formula; symmetry; theory; lowest zone-center optical phonon frequency (negative if imaginary) [cm⁻¹]
orthorhombic Ta3MoCo2; Fmm2; hybrid DFT (HSE06); 92.59